Calculated properties

compound & symmetry & system & method & remark & result \\
\hline
CsVS2O8 & P-3 & - & DFT-PBEsol & - & a-axis length 4.893 angstrom; unit cell dimension c 8.785 angstrom \\
R-3m Ba$_3$As$_2$O$_8$(01-12) on top of Pnma lanthanum scandate (001) & - & - & r2SCAN+rVV10 with HSE06 band edges & - & E$_v$(Ba$_3$As$_2$O$_8$) - E$_v$(LaScO$_3$) -1.20 eV; E$_c$(Ba$_3$As$_2$O$_8$) - E$_c$(LaScO$_3$) -0.77 eV \\
Na$_2$Cr$_2$PaS$_6$ & #12 & - & DFT-r2SCAN & - & occupied S 3p band center relative to the Fermi level -3.89 eV \\
Mg$_2$PbSiP$_4$ & #82 & - & DFT-r2SCAN & - & theoretical lowest direct bandgap 1.53 eV \\
V$_3$Sn & #223 & - & DFT-r2SCAN & - & rms atomic displacement of vanadium per Cartesian direction at 298 K 0.071 angstrom; rms atomic displacement of tin per Cartesian direction at 298 K 0.067 angstrom \\
PdC$_6$N$_4$H$_8$Cl$_2$ & #2 & - & r2SCAN+rVV10 & - & elastic tensor component C$_{44}$ 10.6 GPa; elastic tensor component C$_{55}$ 4.6 GPa; elastic tensor component C$_{66}$ 3.7 GPa; elastic tensor component C$_{14}$ -0.3 GPa; elastic tensor component C$_{15}$ -2.0 GPa; elastic tensor component C$_{16}$ 0.0 GPa \\
ordered Sr$_{0.25}$Ca$_{0.75}$O & #221 & conduction-band electrons & r2SCAN+SOC & - & Seebeck coefficient at 900 K and a carrier concentration of 1e+18 cm⁻³ -673 μV/K; Seebeck coefficient at 900 K and a carrier concentration of 1e+19 cm⁻³ -475 μV/K; Seebeck coefficient at 900 K and a carrier concentration of 1e+20 cm⁻³ -280 μV/K; Seebeck coefficient at 900 K and a carrier concentration of 1e+21 cm⁻³ -109 μV/K \\
NaCu$_2$F$_6$ & #12 & - & DFT-HSE06 & - & theoretical band gap 0.90 eV \\
CBr4 & C2/c & - & rVV10 & - & volume per atom 28.5 Å3/atom \\
SbOF$_3$ & #2 & hole carriers & HSE06+SOC & The holes are so heavy that they may hop rather than move in bands, which the calculation assumes & Seebeck coefficient at 300 K and a carrier concentration of 1e+18 cm⁻³ 748 μV/K; Seebeck coefficient at 300 K and a carrier concentration of 1e+19 cm⁻³ 550 μV/K; Seebeck coefficient at 300 K and a carrier concentration of 1e+20 cm⁻³ 352 μV/K; Seebeck coefficient at 300 K and a carrier concentration of 1e+21 cm⁻³ 155 μV/K \\
PdHfF$_6$ & #148 & (10-11) surface, top layer a half-occupied layer of Pd, then F & DFT-r2SCAN & - & outward relaxation of surface Pd atoms relative to the slab center -1.04 angstrom \\
Ca$_2$PtO$_4$ & #55 & (120) surface & DFT-r2SCAN & - & E$_{surf}$ 1.64 J m-2 \\